1. neptunium tetrabromide (I4$_1$/amd, #141): DFT-r2SCAN magnetic moment 0.6 μB/atom